C5H9Cl4Hg2NO2 (P1) by rVV10 (remark: doubtful: the cell isn't fully relaxed) → hole mass (harmonic mean over directions) 7.857 m_e
2H-YCuO2 (P63/mmc), -4.5% biaxial strain in the (0001) plane by vdW-DF-cx (remark: doubtful) → hole mass (harmonic mean over directions) 1.538 m_e